Simulation summary

[r2SCAN meta-GGA] C1 Sn4 (P6/m): formation energy from the elements = 0.14 eV per atom
[MACE-MPA-0 (machine-learned potential)] niobium monoselenide (P-6m2): formation energy from the elements = -0.68 eV per atom
[r2SCAN meta-GGA] Cr6 S8 U1 (R-3): mean atoms-in-molecules (AIM) basin volume for Cr = 10.7 Å3, mean atoms-in-molecules (AIM) basin volume for U = 22.3 Å3, mean atoms-in-molecules (AIM) basin volume for S = 23.3 Å3
[r2SCAN meta-GGA] In1 N1 Y1 Zr2 (P4/mmm): lightness (L*) = 79, CIELAB a* = -3, b* (CIELAB color) = -2, colour coordinate C* (CIELAB) = 3
[r²SCAN+U] MgCoMn3O8 (R-3m): Curie temperature = 77 K, mean-field ordering temperature = 151 K, Curie–Weiss temperature = 52 K, spin wave (SW) bandwidth WSW = 48 meV, quadratic spin-wave dispersion coefficient = 38 meV Å², exchange constant A = 0.63 pJ/m
[r2SCAN meta-GGA] Al3 Ni2 Pt1 (P3m1): volume = 13.4 Å3/atom
[r2SCAN meta-GGA] La4MgNi (F-43m): free-carrier plasma energy without interband screening = 1.41 eV, lowest-energy plasmon = 9.94 eV, quasi-static Q_LSPR (−ε1/ε2) at 633 nm = 0.66, percentage of solar radiation absorbed by an opaque slab = 33 %, luminous transmittance of a 10 nm thick film = 25 %, avg. Im ε_inter for λ from 800 to 2500 nm = 58
[r²SCAN+rVV10] Bi3 Ca2 In4 (C2/m): computed SOC-corrected band gap = 0.00 eV
[r²SCAN-L] Mg2 Pt1 Si1 (P63/mmc): formation energy from the elements = -0.57 eV per atom
[r²SCAN+rVV10 with HSE06 band edges] rhombohedral LaCuO2(01-12) on a cubic SrTiO3(100) substrate: valence band discontinuity ΔEv (positive if higher in LaCuO2) = 0.71 eV, conduction band discontinuity ΔEc (positive if higher in LaCuO2) = 1.19 eV
[GW (G0W0 from r²SCAN)] C2H12F6N6Ti (C2/m), +2.4% (001) biaxial strain, out-of-plane dimension fixed: computed lowest direct bandgap = 7.445 eV
[r2SCAN meta-GGA] SrAu3Si (P4/nmm): average net Bader charge per Sr atom = 1.49 e, average net Bader charge per Au atom = -0.75 e, average net Bader charge per Si atom = 0.75 e